First-principles data

Formula, Theory, Electron barrier [eV], Hole barrier [eV]
NiGe/Si(001), r²SCAN with HSE06 band edges, 0.560, 0.559